Calculated properties

cubic Zr-Co-Ga compound Zr4Co7Ga6 [Im-3m]; r²SCAN; average QTAIM charge of Zr 1.57 e; average QTAIM charge of Co -0.54 e; average QTAIM charge of Ga -0.42 e